Calculated properties

RbPu4O12 (space group C2/m); r2SCAN; net spin moment (with spin-orbit coupling): 8.43 μB per formula unit